Calculations on Ba on Sr's site in BaSrAg2Te2F2 (space group P4mm) (in the growth that favours it most) with r2SCAN with HSE06 band edges yield a formation energy E_f of the defect with charge 0 for a Fermi level at the top of the valence band of 0.07 eV, a formation energy E_f of the defect with charge -1 for a Fermi level at the top of the valence band of 2.81 eV and a formation energy E_f of the defect with charge -2 for a Fermi level at the top of the valence band of 5.17 eV.
With r2SCAN+rVV10 with HSE06 band edges, we obtain for P41212 TeO2(100) on P42/mmc PtS(112) a band offset VBM(film) − VBM(substrate) of -2.10 eV and a band offset CBM(film) − CBM(substrate) of 0.45 eV.
With r2SCAN+rVV10, we obtain for AgIn5S4Se4 (space group P-42m) (at 600 K) a heat-carrier mean free path (median) of 7.4 nm, a v_median of heat-carrying phonons of 1.4 km/s and a median phonon lifetime (heat-carrying modes) of 5.5 ps.
Calculations on K4PoSe (space group P4/mmm) with r2SCAN+rVV10 yield an electron effective mass m* of 0.31 m₀.
Calculations on NiS2Se4Ta2 (space group C2/m) with r2SCAN+rVV10 yield a Drude plasma frequency of 2.18 eV, a square root of the mean-square Fermi velocity of 4.79 ×10⁵ m/s, a ρ0 × λ of 52.9 ×10⁻¹⁶ Ω m², a minimum plasma frequency of 0.31 eV, a maximum plasma energy ħω_p of 3.63 eV and a ρλ along the most favorable axis of 19.6 ×10⁻¹⁶ Ω m².
With r2SCAN+rVV10, we obtain for a Ta3AlC2(0001)/Sn(110) stack an ideal work of separation (W_sep) of 3.26 J/m^2, a closest atomic contact across the interface of 2.82 angstrom and a work function difference (film minus the substrate) of 0.531 eV.
With r2SCAN+rVV10, we obtain for 2H-vanadium(IV) sulfide an incompressibility of 49 GPa.
Calculations on intermetallic RuCo2Ga (space group Fm-3m) (on the lattice of FeCo2Ga) with SOGGA yield a minimum optical phonon frequency ω_min at the Γ point (imaginary modes negative) of 220.4 cm^-1.
Calculations on AgF6Ni3O2 (space group P-3m1) with r2SCAN+U yield a magnetic moment on the silver atom of -0.33 Bohr magnetons, a magnetic moment on the nickel atom of 1.26 Bohr magnetons and a magnetic moment on the oxygen atom of -0.33 Bohr magnetons.
Calculations on MgBi2Te4 (space group R-3m) with LDA yield a harmonic average of the effective mass of holes over crystal directions of 0.158 m₀.
With r2SCAN, we obtain for CCe4O3 (space group R-3m) a Ce 5d PDOS at EF (states/eV/Ce atom) of 0.37, a Ce 4f PDOS at EF (states/eV/Ce atom) of 0.89, a C 2p PDOS at EF (states/eV/C atom) of 0.050 and an O 2p PDOS at EF (states/eV/O atom) of 0.023.
Calculations on the Cr_{Ga} defect in CuCdGaS3 (copper cadmium gallium sulfide) (space group Cm) with the study of a defect (r2SCAN, along one configuration coordinate) yield a FWHM of the defect emission band at 300 K of 0.23 eV and a Huang-Rhys factor of the defect of 5.6.
With r2SCAN, we obtain for BRh2Si (space group P-3m1) a formation energy per atom of -0.39 eV per atom.
With r2SCAN, we obtain for GdGa3O6 (gadolinium gallium oxide) (space group R3) (+2.4% uniaxial strain along [0001]) a volume per atom of 10.9 A^3/atom.
Calculations on intermetallic Pd2Al (space group Cmc2_1) with PET-MAD-S 1.6 (machine-learned potential) yield a minimum optical phonon frequency ω_min at the Γ point (imaginary modes negative) of 60.44 cm^-1.
Calculations on intermetallic La5PtCu2 (space group I4/mcm) with r2SCAN yield a Drude plasma frequency of 1.87 eV, a square root of the mean-square Fermi velocity of 2.24 ×10⁵ m/s, a ρ0 × λ of 34.4 ×10⁻¹⁶ Ω m², a minimum plasma frequency of 1.83 eV, a maximum plasma energy ħω_p of 1.90 eV and a ρλ along the most favorable axis of 33.7 ×10⁻¹⁶ Ω m².
With r2SCAN, we obtain for GdCo3B2 (gadolinium cobalt boride) (space group P6/mmm) a theoretical density of 9.06 g/cc, an energy above the lowest-energy combination of other phases of 36 meV per atom, an E_coh per atom of 5.47 eV per atom and a total density of states (TDOS) at EF of 0.34 per eV per atom.
With r2SCAN+rVV10, we obtain for Fm-3m VN(100) on Cmc21 BaZnF4(010) (remark: this method failed a lab check: work of separation) an ideal work of separation (W_sep) of 0.69 J/m^2.
With r2SCAN, we obtain for chalcopyrite zinc silicon nitride (+2% biaxial strain in the (110) plane) a volume per atom of 10.5 A^3/atom.
Calculations on intermetallic PdInSn (space group F-43m) with r2SCAN yield an incompressibility of 89 GPa.
With CAM-B3LYP, we obtain for ZnSnP2 (space group P-4m2) (-0.8% biaxial strain in the (001) plane) a theoretical Eg of 3.93 eV. In experiments on unstrained ZnSnP2 (chalcopyrite, I-42d), the band gap is 1.66 eV (at Γ).
Calculations on In2Sn2Se5 (space group C2/m) with r2SCAN+rVV10 yield a DOS effective mass md* of the conduction band of 0.74 m₀, a conduction-band effective DOS at 300 K of 1.6e+19 per cm³, an energy separation between the two lowest conduction bands of 0.48 eV, an effective hole mass of 0.72 m₀, a mdh* of 1.6 m₀ and a 300 K effective density of valence-band states NV of 5.2e+19 per cm³.
With r2SCAN+rVV10, we obtain for ZnIn2SnO6 (zinc indium tin oxide) (space group P-3m1) a volume per atom of 11.9 A^3/atom.
With HSE06, we obtain for PbSnO3 (space group I4/mcm) (+1.5% biaxial strain in the (001) plane) a strain perpendicular to the (001) plane of -1.182 %.